Simulation summary

1. Ba4SiP4 (P-43n): LAK volume of the unit cell 2287 Å³, number of formula units Z 8
2. ScInO3 (P63/mmc): MACE-MPA-0 (machine-learned potential) volume of the conventional unit cell 131.8 Å³, number of formula units Z 2
3. Mg2Sc2Te5 (Cm): r²SCAN+rVV10 unit cell volume (Z = 16) 4271 Å³
4. Al4PbSb4S (R3m): GGA-PBEsol volume of the unit cell (hexagonal axes) 905.8 Å³, number of formula units Z 3